Computed values

Within DFT (r2SCAN), the (101) surface plane of LaRh₂ZnSi [P4/nmm] (terminated by a half-occupied layer of La over RhZn) is found to have a scalar surface stress ½ Tr f (positive if tensile) of 1.5 N/m.
The (100) surface of Y5Rh2In4 [Pbam] (ending in Y over In) was studied in DFT (r2SCAN), where its scalar surface stress ½ Tr f (positive if tensile) equals 0.6 N/m.
Within DFT (r2SCAN), the (0001) surface plane of Zr₅CuSn₃ [P6₃/mcm] (terminated by a half-occupied layer of Zr₂Cu over Zr₃Sn₃) is found to have a scalar surface stress ½ Tr f (positive if tensile) of 1.4 N/m.
Within DFT (r2SCAN), the (010) surface plane of La₂MgZnS₅ [Cmc2₁] (terminated by S over Mg) is found to have a scalar surface stress ½ Tr f (positive if tensile) of 2.2 N/m.
Within DFT (r2SCAN), the (100) surface plane of Y₅Al₃C₄ [P4/mbm] (terminated by Y over Al) is found to have a scalar surface stress ½ Tr f (positive if tensile) of 1.1 N/m.
Within DFT (r2SCAN), the (100) surface of K2Ir(NH3)Cl5 [Pnma] (ending in H over NH2 (out of NH2Cl), Cl (out of NH2Cl) and IrCl2) is found to have a scalar surface stress ½ Tr f (positive if tensile) of 0.2 N/m.
The (20-1) surface plane of Zr₅Te₈ [C2/m] (terminated by a half-occupied layer of Zr over 4 Te) was studied in r²SCAN+rVV10, where its scalar surface stress ½ Tr f (positive if tensile) equals -0.1 N/m.
Within DFT (r2SCAN), the (311) surface plane of EuRh₂ [Fd-3m] (terminated by a half-occupied layer of Rh over Eu) is found to have a scalar surface stress ½ Tr f (positive if tensile) of 1.8 N/m.
The (0001) surface plane of BaPd₅ [P6/mmm] (terminated by a half-occupied layer of BaPd₂ over 3 Pd) was studied in DFT (r2SCAN), where its scalar surface stress ½ Tr f (positive if tensile) equals 1.7 N/m.
Within DFT (r2SCAN), the (100) surface plane of ZrCoP [Pnma] (terminated by P over Co) is found to have a scalar surface stress ½ Tr f (positive if tensile) of 1.0 N/m.
Within DFT (r2SCAN), the (10-14) surface of NaInS2 [R-3m] (ending in S over NaIn) is found to have a scalar surface stress ½ Tr f (positive if tensile) of 1.0 N/m.
Within r²SCAN+U, the (0001) surface plane of CoSnTeO₆ [P-31c] (terminated by a half-occupied layer of Co over 3 O) is found to have a scalar surface stress ½ Tr f (positive if tensile) of -2.2 N/m.
The (10-10) surface plane of BiInO₂ [P6₃/mmc] (terminated by BiO₂ over 2 In) was studied in DFT (r2SCAN), where its scalar surface stress ½ Tr f (positive if tensile) equals 0.8 N/m.
The (10-11) surface plane of LuBiO₂ [R-3m] (terminated by a half-occupied layer of Bi over O) was studied in DFT (r2SCAN), where its scalar surface stress ½ Tr f (positive if tensile) equals 0.6 N/m.
The (001) surface plane of LaNi₂P₂ [I4/mmm] (terminated by a half-occupied layer of La over P) was studied in DFT (r2SCAN), where its scalar surface stress ½ Tr f (positive if tensile) equals 1.3 N/m.
The (100) surface plane of Y₃GaS [Cmcm] (terminated by Y₃GaS over Y₃GaS) was studied in r²SCAN+rVV10, where its scalar surface stress ½ Tr f (positive if tensile) equals 0.8 N/m.
The (110) surface plane of B2 FeCo [Pm-3m] (terminated by FeCo over FeCo) was studied in DFT (r2SCAN), where its scalar surface stress ½ Tr f (positive if tensile) equals 2.5 N/m.
The (100) surface plane of Gd₂Cu₂In [P4/mbm] (terminated by Gd over Cu) was studied in DFT (r2SCAN), where its scalar surface stress ½ Tr f (positive if tensile) equals 1.1 N/m.
The (101) surface of perovskite SrTaO2N [I4/mcm] (ending in half a plane of SrN over O) was studied in DFT (r2SCAN), where its scalar surface stress ½ Tr f (positive if tensile) equals -1.5 N/m.
Within DFT (r2SCAN), the (10-14) surface plane of SrAg₄Sb₂ [R-3m] (terminated by Ag over Ag and SrSb₂) is found to have a scalar surface stress ½ Tr f (positive if tensile) of 0.5 N/m.
The (101) surface of Sc4CON2 [I4/mmm] (ending in half a plane of ScO over ScN) was studied in DFT (r2SCAN), where its scalar surface stress ½ Tr f (positive if tensile) equals 0.5 N/m.
Within DFT (r2SCAN), the (10-10) surface plane of K₆MgO₄ [P6₃mc] (terminated by K over 2 K) (remark: The ionisation energy lies outside the usual range, so it may be wrong) is found to have a scalar surface stress ½ Tr f (positive if tensile) of 0.2 N/m.
The (0001) surface of SmZnSn [P63/mmc] (ending in half a plane of Sm over Sn) was studied in DFT (r2SCAN), where its scalar surface stress ½ Tr f (positive if tensile) equals -0.4 N/m.
The (131) surface of Y6AsP2Te3 [C2/m] (ending in 3 Y over AsP2Te3) was studied in r²SCAN+rVV10, where its scalar surface stress ½ Tr f (positive if tensile) equals 1.3 N/m.
Within DFT (r2SCAN), the (001) surface of CoPd2Pt2 [I4/mmm] (ending in Pd over Pt) is found to have a scalar surface stress ½ Tr f (positive if tensile) of 1.8 N/m.
Within DFT (r2SCAN), the (10-1) surface plane of Pb₂Ti₄O₉F₂ [C2/m] (terminated by Pb over O) is found to have a scalar surface stress ½ Tr f (positive if tensile) of 1.3 N/m.
The (0001) surface plane of ZrAgAl [P-6m2] (terminated by a half-occupied layer of Zr over AgAl) was studied in DFT (r2SCAN), where its scalar surface stress ½ Tr f (positive if tensile) equals -0.3 N/m.
The (110) surface of ScHfN2 [P4/mmm] (ending in ScHfN2 over ScHfN2) was studied in DFT (r2SCAN), where its scalar surface stress ½ Tr f (positive if tensile) equals 3.4 N/m.
The (001) surface plane of TiNbSbO₆ [P-1] (terminated by a half-occupied layer of Sb over 2 O) was studied in DFT (r2SCAN), where its scalar surface stress ½ Tr f (positive if tensile) equals -0.2 N/m.
The (001) surface plane of Y₂Cr₂C₃ [C2/m] (terminated by Y over C) was studied in DFT (r2SCAN), where its scalar surface stress ½ Tr f (positive if tensile) equals 1.1 N/m.
The (110) surface plane of TaMnRuRh [F-43m] (terminated by TaMnRuRh over TaMnRuRh) was studied in DFT (r2SCAN), where its scalar surface stress ½ Tr f (positive if tensile) equals 3.0 N/m.
Within DFT (r2SCAN), the (111) surface plane of C15 CaNi₂ (terminated by a half-occupied layer of Ni over Ca) is found to have a scalar surface stress ½ Tr f (positive if tensile) of 2.5 N/m.